DFT results

[r2SCAN and r2SCAN+rVV10] niobium(V) oxytriiodide [C2] (remark: signs depend on the cell's orientation): Pockels coefficient r22 = -24.1 pm/V, Pockels coefficient r32 = -4.74 pm/V, Pockels coefficient r12 = -3.95 pm/V, Pockels coefficient r43 = -2.62 pm/V, Pockels coefficient r61 = -2.04 pm/V, Pockels coefficient r52 = -0.52 pm/V
[HSE06] barium calcium tungsten oxide [I4/m], missing O atom, 4e Wyckoff site, (x, y, z) = (0, 0, 0.27) (remark: further charges may be stable): (+1/+2) charge transition level above the VBM = 3.73 eV, (+1/+2) charge transition level below the CBM = 0.60 eV, (0/+1) charge transition level above the VBM = 4.01 eV